First-principles data

PBE predicts that AlAs (aluminum arsenide) has a unit cell volume of 188.4 Å³, a number of formula units Z of 4 and a volume per atom of 23.54 Å³.

r2SCAN predicts that CdMg$_2$P$_2$ [P3m1, No. 156] has a unit cell volume of 99.54 Å³ and a number of atoms in the cell of 5.

PET-MAD-S 1.6 (machine-learned potential) predicts that Ba2SrAg [P4/mmm] has a volume of the unit cell of 186.0 Å³ and a number of atoms in the cell of 4.

r2SCAN gives AlZnMg$_3$ [C2/m, No. 12] a unit cell volume (20 atoms) of 398.2 Å³.

PBEsol predicts that WC-type VN [P-6m2] has a unit cell volume of 16.71 Å³ and a number of formula units Z of 1.

r2SCAN predicts that Sn$_2$WZrSe$_8$ [C2/m, No. 12] has a cell volume V (24 atoms) of 641.2 Å³.

PBEsol predicts that InAgTeSe [Pmm2, No. 25] has a cell volume V (4 atoms) of 120.2 Å³.

r²SCANh predicts that Nb$_2$Ta$_{15}$Ti$_2$Bi$_5$O$_{54}$ [P1, No. 1] has a unit cell volume (78 atoms) of 973.4 Å³.